Simulation summary

Task: estimate the PET-OMAD-S (machine-learned potential) result for hexagonal Zr2Ir2InAl (space group P-6m2, #187).
Answer: unit-cell volume 104.1 Å³ and number of atoms in the cell 6

Task: estimate the PBE result for rhombohedral YSc2GaN4 (space group R3m, #160).
Answer: cell volume V (hexagonal axes) 284.9 Å³ and number of atoms in the cell 24

Task: estimate the LDA result for orthorhombic BaNiPb2 (space group Cmcm, #63).
Answer: unit-cell volume 423.1 Å³ and number of formula units Z 4

Task: estimate the SevenNet-l3i5 (machine-learned potential) result for GaAlNP (space group P3m1).
Answer: unit cell volume 123.5 Å³ and number of formula units Z 2

Task: estimate the r2SCAN+rVV10 result for rhombohedral CaZrN2 (space group R-3m, #166).
Answer: unit cell volume (hexagonal axes) 159.0 Å³ and number of formula units Z 3

Q: What does PET-OMAD-S (machine-learned potential) give for cubic Be3ZnSe4 (space group P-43m, #215)?
A: The cell volume (8 atoms) is 145.6 Å³.

Q: What does PBE give for half-Heusler TiCoSb?
A: The volume of the unit cell (Z = 4) is 206.6 Å³ and the volume per atom is 17.22 Å³.

Q: What does r2SCAN give for tetragonal K2EuP4O12 (space group I-4, #82)?
A: The volume of the conventional unit cell is 560.5 Å³, the number of atoms in the cell is 38 and the volume per atom is 14.75 Å³.

Task: estimate the r2SCAN result for tetragonal MgAg2SiTe4 (space group I-4, #82).
Answer: unit cell volume 500.5 Å³, number of formula units Z 2 and volume per atom 31.28 Å³

Task: estimate the r2SCAN result for orthorhombic RbKAu2SeS (space group Amm2, #38).
Answer: unit cell volume (12 atoms) 364.4 Å³

Q: What does PBEsol give for trigonal Cu2GaAl2 (space group P3m1, #156)?
A: The unit cell volume (5 atoms) is 73.39 Å³ and the volume per atom is 14.68 Å³.

Task: estimate the PBE result for monoclinic PdTa2Se6 (space group C2/m, #12).
Answer: cell volume V (Z = 2) 463.5 Å³ and volume per atom 25.75 Å³

Q: What does r2SCAN give for orthorhombic KBaHgBi (space group Pbcm, #57)?
A: The unit-cell volume (Z = 4) is 608.5 Å³.

Q: What does r2SCAN+SOC give for In3Al2P2Bi3 (space group R3m)?
A: The volume of the unit cell (hexagonal axes, Z = 3) is 919.5 Å³ and the volume per atom is 30.65 Å³.

Q: What does PBE give for monoclinic InGa2Al3N6 (space group Cm, #8)?
A: The volume of the unit cell (Z = 2) is 283.9 Å³ and the volume per atom is 11.83 Å³.

Task: estimate the r2SCAN+D3 result for rhombohedral Lu2PtH2Se (space group R3m, #160).
Answer: unit cell volume (hexagonal axes) 278.3 Å³ and number of atoms in the cell 18

Q: What does r2SCAN give for cubic TiS2?
A: The unit cell volume (Z = 16) is 943.9 Å³ and the volume per atom is 19.67 Å³.

Task: estimate the HSE06+D3 result for rutile (TiO2).
Answer: unit-cell volume 60.60 Å³, number of atoms in the cell 6 and volume per atom 10.10 Å³

Task: estimate the r2SCAN result for trigonal TaSiGe (space group P3_112, #151).
Answer: unit cell volume 136.8 Å³ and number of atoms in the cell 9

Q: What does MACE-MPA-0 (machine-learned potential) give for monoclinic Y3ScO6 (space group Cm, #8)?
A: The unit cell volume is 267.6 Å³ and the number of formula units Z is 2.

Q: What does r2SCAN+rVV10 give for BiGeSe4 (space group C2/m)?
A: The unit cell volume is 709.7 Å³, the number of atoms in the cell is 24 and the volume per atom is 29.57 Å³.

Q: What does PBEsol give for scheelite ScVO4?
A: The volume of the unit cell (24 atoms) is 247.0 Å³.

Q: What does r2SCAN+U+rVV10 give for monoclinic FrKMnCl4 (space group P2_1/m, #11)?
A: The unit cell volume is 434.4 Å³ and the number of atoms in the cell is 14.

Task: estimate the HSE06 result for Zn3GaOF7 (space group Imm2).
Answer: unit cell volume (24 atoms) 277.2 Å³

Task: estimate the HSE06+D3 result for K3P (space group P63/mmc).
Answer: volume of the unit cell 257.2 Å³ and number of atoms in the cell 8

Task: estimate the r2SCAN result for Rb3KIn4As4H4 (space group R3m).
Answer: cell volume (hexagonal axes) 1258 Å³, number of formula units Z 3 and volume per atom 26.22 Å³

Q: What does r2SCAN give for Zn2CrO4 (space group C2/c)?
A: The cell volume V (28 atoms) is 396.8 Å³.

Q: What does PBEsol give for monoclinic Ta4Mo2C5 (space group C2, #5)?
A: The unit-cell volume (Z = 2) is 254.6 Å³ and the volume per atom is 11.57 Å³.

Q: What does r2SCAN give for hexagonal Ti6BAs2 (space group P-62m, #189)?
A: The unit-cell volume is 133.0 Å³, the number of atoms in the cell is 9 and the volume per atom is 14.78 Å³.

Q: What does PET-OMat-S (machine-learned potential) give for cubic RhPtGe (space group F-43m, #216)?
A: The unit cell volume (Z = 4) is 195.6 Å³.

Task: estimate the PBEsol result for cubic GaN.
Answer: conventional cell volume 90.89 Å³ and number of atoms in the cell 8

Task: estimate the r2SCAN result for rhombohedral LaZnAsN (space group R3m, #160).
Answer: unit-cell volume (hexagonal axes) 249.1 Å³ and number of atoms in the cell 12